amorphous In2ZnO4 was studied in r2SCAN+rVV10 (remark: a learned potential made the glass; this method failed its lab check; its conductivities tend to be low), where its AF thermal conductivity at 100 K equals 0.454 W/mK, its AF thermal conductivity at 150 K equals 0.591 W/mK, its AF thermal conductivity at 200 K equals 0.685 W/mK, its AF thermal conductivity at 250 K equals 0.748 W/mK, its AF thermal conductivity at 400 K equals 0.842 W/mK and its AF thermal conductivity at 500 K equals 0.869 W/mK. Within r2SCAN+rVV10, a-Hf<sub>0.64</sub>Lu<sub>0.36</sub>O<sub>0.728</sub>N<sub>0.728</sub> (remark: a learned potential made the glass; this method failed its lab check; its conductivities tend to be low) is found to have an AF thermal conductivity at 100 K of 0.398 W/mK, an AF thermal conductivity at 150 K of 0.526 W/mK, an AF thermal conductivity at 200 K of 0.624 W/mK, an AF thermal conductivity at 250 K of 0.696 W/mK, an AF thermal conductivity at 400 K of 0.812 W/mK and an AF thermal conductivity at 500 K of 0.848 W/mK. Within r2SCAN+rVV10, a-Si<sub>19</sub>C<sub>70</sub>H<sub>11</sub> (ρ = 2.460 g/cm³) (remark: a learned potential made the glass; this method failed its lab check; its conductivities tend to be low) is found to have an AF thermal conductivity at 100 K of 0.415 W/mK, an AF thermal conductivity at 150 K of 0.672 W/mK, an AF thermal conductivity at 200 K of 0.879 W/mK, an AF thermal conductivity at 250 K of 1.04 W/mK, an AF thermal conductivity at 400 K of 1.34 W/mK and an AF thermal conductivity at 500 K of 1.44 W/mK. Within r2SCAN+rVV10, amorphous 74TiO<sub>2</sub>-26BaO (mol%) (remark: a learned potential made the glass; this method failed its lab check; its conductivities tend to be low) is found to have an AF thermal conductivity at 600 K of 0.951 W/mK. Within r2SCAN+rVV10, a-Si<sub>11</sub>C<sub>69</sub>O<sub>7</sub>H<sub>13</sub> (ρ = 2.649 g/cm³) (remark: a learned potential made the glass; this method failed its lab check; its conductivities tend to be low) is found to have an AF thermal conductivity at 600 K of 1.91 W/mK. Within r2SCAN+rVV10, a-P<sub>10</sub>Te<sub>90</sub> (remark: a learned potential made the glass; this method failed its lab check; its conductivities tend to be low) is found to have an AF thermal conductivity at 100 K of 0.142 W/mK, an AF thermal conductivity at 150 K of 0.146 W/mK, an AF thermal conductivity at 200 K of 0.148 W/mK, an AF thermal conductivity at 250 K of 0.149 W/mK, an AF thermal conductivity at 400 K of 0.150 W/mK and an AF thermal conductivity at 500 K of 0.150 W/mK. Within r2SCAN+rVV10, amorphous Ti22Te78 oxide (remark: a learned potential made the glass; this method failed its lab check; its conductivities tend to be low) is found to have an AF thermal conductivity at 600 K of 0.703 W/mK. a-SiO<sub>0.317</sub>N<sub>1.122</sub> was studied in r2SCAN+rVV10 (remark: a learned potential made the glass; this method failed its lab check; its conductivities tend to be low), where its AF thermal conductivity at 600 K equals 1.71 W/mK.